Computed values

We ran DFT (r2SCAN) on Y3NS2 (P-3m1) and found that its electronic DOS at the Fermi energy is 0.34 per eV per atom.
We ran r2SCAN + spin-orbit coupling on potassium tetraperoxoniobate(V) (K3Nb(O2)4) (I-42m) and found that its spin-splitting energy ΔE (VB) is 0.00 meV and its conduction-band spin splitting is 0.00 meV.